First-principles data

K2NpSbTe4 (P2/m) by r2SCAN+rVV10 -> volume of the conventional unit cell (8 atoms) 288.2 Å³, volume per atom 36.03 Å³
RbNi12Be8CdAs4 (Pmmm) by r2SCAN -> volume of the conventional unit cell (Z = 1) 336.2 Å³, volume per atom 12.93 Å³
RbPbCl3 (I4/mcm) by r2SCAN+SOC -> volume of the conventional unit cell 681.2 Å³, number of atoms in the cell 20
Sc2Hf5Zr4 (C2/m) by r2SCAN -> volume of the conventional unit cell (Z = 2) 506.7 Å³
MgCu2SiSe4 (I-42m) by HISS -> volume of the conventional unit cell 352.6 Å³, number of atoms in the cell 16
ZnGeN2 (Ima2) by PET-OMAD-S (machine-learned potential) -> volume of the conventional unit cell (16 atoms) 212.1 Å³, volume per atom 13.26 Å³
LiTlBr2Cl2 (Cm) by HSE06+D3 -> volume of the conventional unit cell (Z = 2) 323.1 Å³, volume per atom 26.92 Å³
In2Ti3O7 (P2_1/m) by rev-vdW-DF2 -> volume of the conventional unit cell 344.2 Å³, number of atoms in the cell 24, volume per atom 14.34 Å³
ScGaO3 (C2/m) by r2SCAN0 -> volume of the conventional unit cell 232.0 Å³, number of formula units Z 4
CaLa4Y3Te8 (R-3m) by r2SCAN+rVV10 -> volume of the conventional unit cell (hexagonal axes) 1514 Å³, number of formula units Z 3
Bi2Se3 (Pnma) by GFN1-xTB (tight binding) -> volume of the conventional unit cell 502.9 Å³, number of atoms in the cell 20
CdI2-type MgI2 (P-3m1) by r2SCAN+rVV10 -> volume of the conventional unit cell (3 atoms) 102.8 Å³
NbRu5Al4 (P4/mmm) by r2SCAN -> volume of the conventional unit cell 138.5 Å³, number of atoms in the cell 10, volume per atom 13.85 Å³
Tm2Al3 (Fdd2) by r2SCAN -> volume of the conventional unit cell (Z = 8) 860.0 Å³
CaAu12In6 (R-3) by r2SCAN -> volume of the conventional unit cell (hexagonal axes, Z = 3) 1166 Å³
SbAlSe3 (R3m) by rVV10 -> volume of the conventional unit cell (hexagonal axes) 375.6 Å³, number of atoms in the cell 15
Cd3Hg2Se2Te3 (R3m) by r2SCAN -> volume of the conventional unit cell (hexagonal axes) 981.7 Å³, number of atoms in the cell 30
Ba3AlGe3 (Imm2) by r2SCAN -> volume of the conventional unit cell 435.5 Å³, number of formula units Z 2, volume per atom 31.11 Å³
L12 TiRh3 by PET-OMat-S (machine-learned potential) -> volume of the conventional unit cell 56.92 Å³, number of formula units Z 1
cubic SrHfO3 (Pm-3m) by optB88-vdW -> volume of the conventional unit cell 70.60 Å³, number of formula units Z 1
Ca7Al13 (P-3m1) by r2SCAN -> volume of the conventional unit cell (20 atoms) 442.2 Å³
TiSi5N8 (R-3m) by PBE -> volume of the conventional unit cell (hexagonal axes) 375.4 Å³, number of formula units Z 3
CaLa2Cu2ZnSb4 (I-42d) by r2SCAN -> volume of the conventional unit cell (40 atoms) 974.8 Å³
Mg4Pd3In (P4/mmm) by r2SCAN -> volume of the conventional unit cell (8 atoms) 137.0 Å³
rock-salt CdTe by PET-OMAD-S (machine-learned potential) -> volume of the conventional unit cell 215.4 Å³, number of atoms in the cell 8
Ba2AgSb (Fm-3m) by SevenNet-l3i5 (machine-learned potential) -> volume of the conventional unit cell (Z = 4) 596.5 Å³, volume per atom 37.28 Å³
AlB3N4 (P-6m2) by PBE+D3(BJ) -> volume of the conventional unit cell 82.78 Å³, number of formula units Z 1, volume per atom 10.35 Å³
Li3PTe2Se2 (Pc) by BLYP -> volume of the conventional unit cell (Z = 2) 462.3 Å³
Ti5Ga3 (P63/mcm) by r2SCAN -> volume of the conventional unit cell 263.2 Å³, number of formula units Z 2
SiSSe (P3m1) by PBE+D3(BJ) -> volume of the conventional unit cell 57.97 Å³, number of formula units Z 1, volume per atom 19.32 Å³
Sc4Cu2ZnAl (R-3m) by HSE06 -> volume of the conventional unit cell (hexagonal axes, Z = 3) 442.4 Å³
Cu4HfO4 (P-1) by r2SCAN -> volume of the conventional unit cell 661.5 Å³, number of atoms in the cell 54